Computed values

Formula  Symmetry  System  Functional  Remark  Result
HfZrW4  F-43m  -  r2SCAN  -  N_5d(E_F) of Hf in states/(eV·Hf atom) 0.29; N_4d(E_F) of Zr in states/(eV·Zr atom) 0.30; N_5d(E_F) of W in states/(eV·W atom) 0.34
Rb2TbErSe4  P2/m  -  r2SCAN+rVV10  -  hole effective mass along a 0.50 m0; hole mass along the b-axis 0.50 m0; out-of-plane hole effective mass (⊥ ab) 3.4 m0
RbTl2TaF8  P2/m  -  r2SCAN  -  m_e* at 12° from the (100) plane normal 0.69 m0; m_e* at 12° from c 1.8 m0; m_e* along b 2.4 m0
Ti2AgN  Pmmn  -  r2SCAN  -  real part of the dielectric function at 633 nm -2.6; imaginary permittivity ε″ at 633 nm 19
InGaAlBSb4  I-4  -  rev-vdW-DF2  doubtful: the gap is so narrow that the bands may be inverted  average electron effective mass 0.02 m0
Tl2MnGeF6  Fm-3m  -  HSE06  -  calculated direct gap E_g^dir 3.61 eV; calculated fundamental gap including spin–orbit effects 3.21 eV
hexagonal chromium antimonide (10-11)/cubic rubidium manganese fluoride (100) interface  -  -  r2SCAN+rVV10 with HSE06 band edges  this method failed a lab check: a barrier's change between two metals on one substrate  electron Schottky barrier 2.99 eV; hole Schottky barrier 2.50 eV
Sn2Pt3S5Se5  P3m1  -  r2SCAN+D3(BJ)  -  calculated minimum vertical band gap 1.176 eV
α-molybdenum trioxide  -  interchange of one Mo atom and one O atom, charge: 0  r2SCAN+rVV10  ends as another defect, in which an exchanged atom lies far from the site that it was given  formation energy of a close antisite pair 7.71 eV
silver thioarsenate  Pmn21  (1 1 0) slab, terminated by Ag over S, from the bulk band edges  r2SCAN  -  surface ionization energy 5.65 eV
MnPt6Al  P4/mmm  -  r2SCAN  -  V_zz(Mn) 0.11 ×10²¹ V/m²; EFG asymmetry parameter η at the Mn site 0.00; absolute value of the nuclear quadrupole coupling constant of manganese 0.878 MHz; highest NQR transition frequency for Mn 0.263 MHz; V_zz(Al) -0.19 ×10²¹ V/m²; EFG asymmetry parameter η at the Al site 0.00
amorphous In0.76Si0.24O1.62  -  -  r2SCAN+rVV10  a learned potential made the glass  harmonic specific heat at 500 K 0.478 kJ/(kg K); harmonic specific heat at 600 K 0.495 kJ/(kg K)
lanthanum dioxymonocyanamide  P-3m1  CB electrons  r2SCAN + SOC  -  Seebeck coefficient at 600 K and a carrier concentration of 1e+18 cm⁻³ -722 μV/K; Seebeck coefficient at 600 K and a carrier concentration of 1e+19 cm⁻³ -524 μV/K; Seebeck coefficient at 600 K and a carrier concentration of 1e+20 cm⁻³ -327 μV/K; Seebeck coefficient at 600 K and a carrier concentration of 1e+21 cm⁻³ -139 μV/K
YCuOSe  P4/nmm  Y vacancy (VY), in the growth environment that most promotes this defect  r2SCAN with HSE06 band edges  further charges may be stable  ΔE_f(q = -3) with the Fermi energy at the VBM 5.20 eV
Cs2U2O7  C2/m  -  r2SCAN  -  average partial charge on cesium by Bader partitioning 0.90 e; average partial charge on uranium by Bader partitioning 2.99 e; average partial charge on oxygen by Bader partitioning -1.11 e
Zr23S32  P1  (0 1 0) slab, terminated by S (out of Zr6S8) over Zr4S6 (out of Zr5S8) and S and, on the other side, terminated by ZrS2 (out of Zr5S8) over Zr6S7 (out of Zr6S8) and S  r2SCAN  -  surface energy averaged over both terminations 0.85 J m⁻²; half the trace of the mean surface stress tensor (tensile positive) 0.4 N/m